Calculated properties

| Crystal | Symmetry | Functional | Cell volume (12 atoms) [Å³] | Volume per atom [Å³] |
|---|---|---|---|---|
| tetragonal ZrY2As3 | I4/mmm | DFT (LDA) | 259.6 | 21.63 |